Simulation summary

LiSrN in Pnma by optB86b-vdW → total magnetic moment 0.00 μB per formula unit
orthorhombic SrGeSe₂ in Pmc2₁ by r2SCAN → magnetic moment 0.00 μB/formula unit
TaRuGe in Ima2 by PBE → magnetic moment per formula unit 0.00 μB
CdCl2-type CoCl₂ by BLYP (remark: it relaxed far from the starting structure) → total magnetic moment 3.0 μB/formula unit
tetragonal Al₃YS₆ in P4/ncc by r2SCAN → magnetic moment per formula unit 0.00 μB
orthorhombic Hg₂SiO₄ in Pnma by HSE06 → net moment 0.00 μB/formula unit
tetragonal Ni₂ZrSi₂ in I4/mmm by PBEsol → magnetic moment per formula unit 0.00 μB
rhombohedral H₃F₆N in R-3 by r2SCAN+D3 → magnetic moment 0.00 μB per formula unit
orthorhombic CrSbO₄ in Cmcm by PBE (remark: not the ground state) → magnetic moment 3.0 μB/formula unit
hexagonal Ag₃SrRa₂Sb₃ in P6₃22 by r2SCAN+rVV10 → total magnetization 0.00 μB per formula unit
orthorhombic AlCr₆Si₂B₆ in Cmmm by PBEsol → magnetic moment 0.00 μB per formula unit
LaPdGe in Pnma by r2SCAN → magnetic moment per formula unit 0.00 μB
MnCrSi2O6 in C2/c by r2SCAN+U+rVV10 → net moment 0.00 μB/formula unit
trigonal Gd₈O₈SeS₃ in P-3m1 by PBE (remark: another spin order may be lower) → magnetic moment per formula unit 56.0 μB
orthorhombic KH₄B₅C₂O₈ in Pma2 by r2SCAN → magnetic moment 0.00 μB per formula unit
orthorhombic Cu₂Tl₂SiS₄ in Ibam by r2SCAN+rVV10 → total spin moment 0.00 μB per formula unit